At the WC level, NaSrTeI in R3m, #160 shows a unit cell volume (hexagonal axes) of 430.9 Å³ and a number of formula units Z of 3.

At the PBEsol level, YNbS4 in P2/c, #13 shows a unit cell volume of 252.0 Å³, a number of formula units Z of 2 and a volume per atom of 21.00 Å³.

According to r²SCAN+U, Sr2CrTaO6 in I4/m, #87 has a unit cell volume of 245.4 Å³, a number of atoms in the cell of 20 and a volume per atom of 12.27 Å³.

At the r²SCAN+U level, Sr3YbMn2O8 in Amm2, #38 shows a unit cell volume (28 atoms) of 355.3 Å³.

According to r²SCAN+rVV10, BaZnGeF in P4/nmm, #129 has a unit cell volume (Z = 2) of 170.2 Å³ and a volume per atom of 21.27 Å³.

At the PBEsol level, CdCoAl4 in Pmma, #51 shows a unit cell volume of 193.7 Å³ and a number of formula units Z of 2.

According to PBEsol, Ag3Zn4Al4 in P-1, #2 has a unit cell volume (11 atoms) of 170.9 Å³ and a volume per atom of 15.54 Å³.

According to r2SCAN, SrRuO3 in Imma has a unit cell volume of 243.8 Å³ and a number of atoms in the cell of 20.

According to optB88-vdW, NbRu2Ge in Fm-3m, #225 has a unit cell volume (16 atoms) of 241.5 Å³.

At the PBEsol level, LiN3 in R-3m, #166 shows a unit cell volume (hexagonal axes) of 130.8 Å³ and a number of atoms in the cell of 12.

At the r²SCAN+rVV10 level, VW3Se5S3 in R3m, #160 shows a unit cell volume (hexagonal axes, 36 atoms) of 699.8 Å³.

According to r²SCAN+rVV10, alpha-Na2B4O7 in P-1, #2 has a unit cell volume of 569.9 Å³, a number of atoms in the cell of 52 and a volume per atom of 10.96 Å³.

At the PBE level, Y3Pt4Al4 in Immm, #71 shows a unit cell volume (22 atoms) of 423.1 Å³.

At the PBEsol level, Mo6AlGe in Pm-3 shows a unit cell volume of 118.6 Å³ and a number of atoms in the cell of 8.

At the r2SCAN level, LuZn2SbO6 in R3, #146 shows a unit cell volume (hexagonal axes) of 351.0 Å³ and a number of formula units Z of 3.

According to PBEsol, Ni2GeSi in Pmc21, #26 has a unit cell volume of 99.80 Å³ and a number of formula units Z of 2.

At the LDA level, Fe2NiPt in P4/mmm, #123 shows a unit cell volume (Z = 1) of 46.85 Å³.

According to PET-OMAD-S (machine-learned potential), NbAgCu4 in F-43m, #216 has a unit cell volume of 314.0 Å³, a number of formula units Z of 4 and a volume per atom of 13.09 Å³.

At the HSE06 level, ordered BaLaSi1.5Ge0.5 in Cm, #8 shows a unit cell volume (16 atoms) of 468.5 Å³.

According to r²SCANh, SrGeS2 in P21/c, #14 has a unit cell volume (16 atoms) of 397.9 Å³.

According to LDA, Hf2VSi2 in P4/mbm has a unit cell volume of 157.1 Å³ and a number of formula units Z of 2.

At the PBE+D3(BJ) level, ordered AlSe0.75S0.25 in P3m1, #156 shows a unit cell volume (8 atoms) of 189.4 Å³.

At the r2SCAN level, MoRu2Zn in Fm-3m, #225 shows a unit cell volume (Z = 4) of 223.8 Å³.

According to SevenNet-l3i5 (machine-learned potential), Ga2Al4As5P in P3m1, #156 has a unit cell volume of 276.9 Å³, a number of atoms in the cell of 12 and a volume per atom of 23.08 Å³.